DFT (r2SCAN) run on tetragonal SnZr₂Sb₂ (space group P4/mbm, tetragonal), 119Sn Mössbauer parameters finished: isomeric shift of Sn referred to CaSnO₃ or SnO₂ = 2.36 mm/s, ΔE_Q(Sn) = -4.17 mm/s, electric field gradient (EFG) V_zz at tin nuclei = 50.3 ×10²¹ V/m², EFG asymmetry parameter η at the Sn site = 0.00
DFT (r2SCAN) run on hexagonal SnGaBa (space group P-6m2, hexagonal), 119Sn Mössbauer parameters finished: isomeric shift of Sn referred to CaSnO₃ or SnO₂ = 1.87 mm/s, ΔE_Q(Sn) = 0.95 mm/s, electric field gradient (EFG) V_zz at tin nuclei = -11.4 ×10²¹ V/m², EFG asymmetry parameter η at the Sn site = 0.00
DFT (r2SCAN) run on tetragonal Sn₂InAgBa (space group I4mm, tetragonal), 119Sn Mössbauer parameters finished: isomeric shift of Sn referred to CaSnO₃ or SnO₂ = 2.34 mm/s, ΔE_Q(Sn) = 1.31 mm/s, electric field gradient (EFG) V_zz at tin nuclei = -15.7 ×10²¹ V/m², EFG asymmetry parameter η at the Sn site = 0.24
DFT (r2SCAN) run on tetragonal SnIr₂Hf₂ (space group P4/mbm, tetragonal), 119Sn Mössbauer parameters finished: isomeric shift of Sn referred to CaSnO₃ or SnO₂ = 1.69 mm/s, ΔE_Q(Sn) = -0.36 mm/s, electric field gradient (EFG) V_zz at tin nuclei = 4.36 ×10²¹ V/m², EFG asymmetry parameter η at the Sn site = 0.00
DFT (r2SCAN) run on tetragonal SnTiO₄ (space group I4₁md, tetragonal), 119Sn Mössbauer parameters finished: isomeric shift of Sn referred to CaSnO₃ or SnO₂ = 0.04 mm/s, ΔE_Q(Sn) = -0.49 mm/s, electric field gradient (EFG) V_zz at tin nuclei = 5.92 ×10²¹ V/m², EFG asymmetry parameter η at the Sn site = 0.18
DFT (r2SCAN) run on hexagonal Sn₃Hf₅S (space group P6₃/mcm, hexagonal), 119Sn Mössbauer parameters finished: isomeric shift of Sn referred to CaSnO₃ or SnO₂ = 1.60 mm/s, ΔE_Q(Sn) = -1.06 mm/s, electric field gradient (EFG) V_zz at tin nuclei = 12.2 ×10²¹ V/m², EFG asymmetry parameter η at the Sn site = 0.56
r2SCAN+rVV10 run on triclinic Sn₂CdSrCl₈ (space group P-1, triclinic), 119Sn Mössbauer parameters finished: isomeric shift of Sn referred to CaSnO₃ or SnO₂ = 4.13 mm/s, ΔE_Q(Sn) = 0.58 mm/s, electric field gradient (EFG) V_zz at tin nuclei = -6.79 ×10²¹ V/m², EFG asymmetry parameter η at the Sn site = 0.38
DFT (r2SCAN) run on monoclinic SnRb₂F₈ (space group C2/m, monoclinic), 119Sn Mössbauer parameters finished: isomeric shift of Sn referred to CaSnO₃ or SnO₂ = -0.24 mm/s, ΔE_Q(Sn) = -0.27 mm/s, electric field gradient (EFG) V_zz at tin nuclei = 3.17 ×10²¹ V/m², EFG asymmetry parameter η at the Sn site = 0.23
DFT (r2SCAN) run on Au2Al2Sn (space group P63/mmc), 119Sn Mössbauer spectrum finished: isomeric shift of Sn referred to CaSnO₃ or SnO₂ = 1.99 mm/s, ΔE_Q(Sn) = -0.72 mm/s, electric field gradient (EFG) V_zz at tin nuclei = 8.70 ×10²¹ V/m², EFG asymmetry parameter η at the Sn site = 0.00
DFT (r2SCAN) run on tetragonal SnGa₃Pt₁₂ (space group P4/mmm, tetragonal), 119Sn Mössbauer parameters finished: isomeric shift of Sn referred to CaSnO₃ or SnO₂ = 1.49 mm/s, ΔE_Q(Sn) = -0.23 mm/s, electric field gradient (EFG) V_zz at tin nuclei = 2.80 ×10²¹ V/m², EFG asymmetry parameter η at the Sn site = 0.00